MnLi2C2O7F (#2)
functional: r²SCAN+U
net magnetic moment: 0.00 μB/formula unit

Zn4CoMn5 (#123)
functional: r²SCAN+rVV10
remark: another spin order may be lower
net magnetic moment: 19.87 μB per formula unit

C40H24N2Ni2O10 (#2)
functional: r²SCAN+rVV10
magnetic moment per formula unit: 0.00 μB

CeIr2B2 (Fddd)
functional: r2SCAN
net magnetic moment per f.u.: 1.12 Bohr magnetons

RuCsO3 (#14)
functional: r2SCAN
remark: not the ground state; doubtful
total spin moment per formula unit: 1.00 μB

Al4FeMn (#123)
functional: r2SCAN
net magnetic moment per f.u.: 0.00 Bohr magnetons

BiY4RbTe4 (#160)
functional: r²SCAN+rVV10
net moment per formula unit: 0.00 μB

MnFeNi6 (Fm-3m)
functional: PBE
total spin moment: 9.99 μB per formula unit

mu-Co7Nb6
functional: r2SCAN
total magnetic moment: 0.00 μB/formula unit

farringtonite tribasic magnesium phosphate
functional: r2SCAN
net magnetic moment: 0.00 μB per formula unit

Cr3MgRb4Cl12 (#204)
functional: r²SCAN+rVV10
net moment per formula unit: 12.0 μB

Pb2Tl3Na3F10 (#12)
functional: r2SCAN
magnetic moment per formula unit: 0.00 μB

Rb5LiPu6Cl36 (R3)
functional: r²SCAN+U
remark: the magnetic order is undecided
net moment: 0.00 μB/formula unit

ZnLi4TeO6 (#5)
functional: r2SCAN
magnetic moment: 0.00 μB/formula unit

Sm4Ba3O9 (#146)
functional: r2SCAN
remark: 4f moments left out
magnetic moment: 0.00 μB per formula unit

Mn2C (#140)
functional: PBEsol
remark: another spin order may be lower
magnetic moment: 0.53 μB per formula unit

CuPt2NiCo2 (#139)
functional: HSE06
remark: another spin order may be lower
net magnetic moment: 5.98 μB/formula unit

C14H20CuF12N2O2 (#13)
functional: r²SCAN+D3(BJ)
remark: another spin order may be lower
magnetic moment: 1.00 μB/formula unit

Mn3Ta2O8 (I41/a)
functional: vdW-DF3-opt2
remark: in its own antiferromagnetic order
magnetic moment: 0.00 μB/formula unit

AgScZrTe4 (P2/m)
functional: r²SCAN+rVV10
magnetic moment: 0.00 μB per formula unit

Zn2SrO3 (#31)
functional: r2SCAN
magnetic moment: 0.00 μB per formula unit

Ni7Fe6V (#123)
functional: BEEF-vdW
remark: another spin order may be lower
total spin moment: 19.17 μB/formula unit

half-Heusler CoMnTe
functional: TM
total magnetic moment: 4.00 μB/formula unit

La6Co2Zn (Immm)
functional: r2SCAN
net moment: 0.42 μB/formula unit